Computed values

## CaU3O10 (P1)
DFT-r2SCAN results
unit-cell volume: 229.3 Å³
number of formula units Z: 1
volume per atom: 16.38 Å³

## BS (Fmm2, #42)
r²SCAN+D3(BJ) results
volume of the conventional unit cell (Z = 8): 219.6 Å³
volume per atom: 13.73 Å³

## AlGa3O9Ti2 (P-3m1, #164)
DFT-PBE results
conventional cell volume (Z = 1): 184.1 Å³

## Al3As2N (I-4m2, #119)
PET-OMat-S (machine-learned potential) results
volume of the unit cell: 218.1 Å³
number of formula units Z: 2
volume per atom: 18.17 Å³